Simulation summary

[DFT-r2SCAN] TiCr2In (space group P4/nmm): magnetic moment = 0.00 μB/formula unit
[DFT-r2SCAN] La3Po4 (space group I-43d): magnetic moment = 0.00 μB/formula unit
[r²SCAN+rVV10] KAu₂Zn₂ (space group I4/mmm, no. 139): magnetic moment = 0.00 μB/formula unit
[DFT-r2SCAN] La₂NbO₅ (space group P2₁/c, no. 14): magnetic moment = 0.00 μB/formula unit
[optB86b-vdW] TiCo₃Al₂ (space group Pmma, no. 51) (remark: another spin order may be lower): magnetic moment = 0.84 μB/formula unit
[DFT-r2SCAN] NbVSn₂S₆Se₂ (space group Cm, no. 8) (remark: another spin order may be lower): magnetic moment = 1.99 μB/formula unit
[DFT-r2SCAN] MnNiCu₂ (space group I4/mmm, no. 139): magnetic moment = 4.34 μB/formula unit
[DFT-PBEsol] LaIr2Ge2 (space group I4/mmm): magnetic moment = 0.00 μB/formula unit